Calculated properties

## RuTi5 (P4/mmm)
DFT (r2SCAN) results
electronic DOS in a window of about ±0.2 eV centered on the Fermi energy: 1.279 states/eV per atom

## 211 MAX phase AlTa2C
MS2 results
cell volume per atom: 14.1 A^3/atom

## GaSeCl (P2_1/m), constrained to the GaSCl lattice
PET-OMat-S+D3(BJ) (machine-learned potential) results
softest optical mode frequency at q = 0 (negative if unstable): 57.45 1/cm

## Rh4MgCu2S8 (R-3m), electrons
HSE06 with spin–orbit coupling results
absolute Seebeck coefficient S(T = 300 K) at doping level N = 1e+18 cm⁻³: -498 uV/K
absolute Seebeck coefficient S(T = 300 K) at doping level N = 1e+19 cm⁻³: -302 uV/K
absolute Seebeck coefficient S(T = 300 K) at doping level N = 1e+20 cm⁻³: -128 uV/K
absolute Seebeck coefficient S(T = 300 K) at doping level N = 1e+21 cm⁻³: -33 uV/K

## ZrO(SO4) (Pnma)
DFT (r2SCAN) results
B: 107 GPa

## Fm-3m ZrN(100) on Cmce Ta3I7(001)
r2SCAN+rVV10 results
remark: this method failed a lab check: work of separation
work of interfacial separation: 0.68 J m⁻²

## BaRbAsSe4 (P2_1/m)
r2SCAN+rVV10 results
m*_DOS (electrons): 1.0 m_0
effective DOS N_c (T = 300 K): 2.5e+19 cm^-3
gap to the next-higher conduction band: 0.38 eV
hole mass: 0.77 m_0
effective hole mass for density of states calculations: 2.0 m_0
effective valence band density of states (300 K): 7.3e+19 cm^-3

## Cu3GdBa2O6 (P4/mmm)
derived from displacements and Berry phases for the dielectric response (r2SCAN+U) results
lowest polar phonon frequency: 98 1/cm

## Tb2SI2 (R-3m)
rev-vdW-DF2 results
remark: 4f levels left out
isolated-layer ionization energy IE (work function if metallic): 3.84 eV
computed ΔE_g (free-standing 1L − bulk): 0.00 eV
vacuum level difference across the freestanding monolayer: 0.00 eV

## I-4 ZnIn2Se4 (100)/Amm2 BaTiO3 (100)
r2SCAN+rVV10 results
work of interfacial separation: 0.306 J m⁻²
shortest nearest-neighbour distance across the interface: 2.81 Å
interface dipole barrier: -0.518 eV

## IrCrAlO6 (P4_2nm)
r2SCAN+U results
mean Bader effective charge Q_B of Al: 2.59 e
mean Bader effective charge Q_B of Cr: 2.02 e
mean Bader effective charge Q_B of Ir: 2.16 e
mean Bader effective charge Q_B of O: -1.13 e

## Fe2AsPSe2 (P2_1)
hybrid DFT (HSE06) results
hole effective mass (harmonic mean over directions): 0.975 m_0
enthalpy of mixing ΔH_mix from the P21/c end members FePSe and FeAsSe: 11.69 meV per atom